| Formula | Symmetry | Functional | Remark | Result |
|---|---|---|---|---|
| TiSiC2 | R3m, No. 160 | DFT-PBEsol | - | volume of the conventional unit cell (hexagonal axes) 139.1 Å³; number of atoms in the cell 12 |
| BaCaMg | P4/nmm, No. 129 | DFT-r2SCAN | - | volume of the conventional unit cell 272.5 Å³; number of formula units Z 2 |
| AlGeO3 | P-31m, No. 162 | DFT-r2SCAN | - | volume of the conventional unit cell 116.5 Å³; number of formula units Z 2; volume per atom 11.65 Å³ |
| CN | Pnnm | PET-OMat-S (machine-learned potential) | - | volume of the conventional unit cell 50.25 Å³; number of atoms in the cell 8 |
| Cu2PbGeSe4 | I-4, No. 82 | DFT-PBE | - | volume of the conventional unit cell (16 atoms) 419.2 Å³ |
| Ce4Ni3Ga16 | P4/mmm | DFT-r2SCAN | - | volume of the conventional unit cell (Z = 1) 417.2 Å³ |
| PbSnPSb | R3m | LAK | - | volume of the conventional unit cell (hexagonal axes, 12 atoms) 426.9 Å³ |
| Sr2ZnN2 | I4/mmm, No. 139 | DFT-PBE | - | volume of the conventional unit cell (10 atoms) 193.8 Å³ |
| Tl3CuNb2Se12 | P21/c | HSE06+D3 | D3 may have made this false | volume of the conventional unit cell (72 atoms) 1875 Å³ |
| SrCaBiSbO6 | R3, No. 146 | DFT-PBEsol | - | volume of the conventional unit cell (hexagonal axes) 431.4 Å³; number of atoms in the cell 30 |
| EuHo2S4 | Pnma, No. 62 | DFT-r2SCAN | - | volume of the conventional unit cell 664.7 Å³; number of atoms in the cell 28 |
| PbF2 | Fm-3m, No. 225 | DFT (LDA) | - | volume of the conventional unit cell 195.6 Å³; number of formula units Z 4 |
| Mg3Zr | Fm-3m, No. 225 | DFT-r2SCAN | - | volume of the conventional unit cell (16 atoms) 346.2 Å³; volume per atom 21.64 Å³ |
| KLiS | P4/nmm | DFT-r2SCAN | - | volume of the conventional unit cell (Z = 2) 129.1 Å³; volume per atom 21.52 Å³ |
| PdCd3 | Pm-3m | DFT-PBEsol | - | volume of the conventional unit cell (4 atoms) 72.31 Å³ |
| ZrS2 | C2/m | DFT-PBEsol | - | volume of the conventional unit cell (Z = 6) 398.6 Å³ |
| HfTiV2Mo8 | Pmm2, No. 25 | DFT-r2SCAN | - | volume of the conventional unit cell (12 atoms) 200.9 Å³; volume per atom 16.74 Å³ |
| Pt2Ge2TeS | P21 | AM05 | - | volume of the conventional unit cell 226.7 Å³; number of formula units Z 2 |
| Na2PtBr6 | P-3, No. 147 | r²SCAN+rVV10 | - | volume of the conventional unit cell (9 atoms) 266.4 Å³; volume per atom 29.60 Å³ |
| pyrite-type RuSe2 | - | DFT-PBE | - | volume of the conventional unit cell 215.7 Å³; number of atoms in the cell 12 |
| Ti2Ga | Immm | DFT-r2SCAN | - | volume of the conventional unit cell 96.42 Å³; number of atoms in the cell 6 |
| LaPbAlTiO6 | F-43m, No. 216 | DFT-r2SCAN | - | volume of the conventional unit cell 460.3 Å³; number of atoms in the cell 40 |
| Ba3ZrTi2O9 | P4mm, No. 99 | MACE-MPA-0 (machine-learned potential) | - | volume of the conventional unit cell (Z = 1) 210.1 Å³ |
| Sr2HfNbO6 | P4/mmm, No. 123 | MACE-MPA-0 (machine-learned potential) | - | volume of the conventional unit cell 139.3 Å³; number of formula units Z 1 |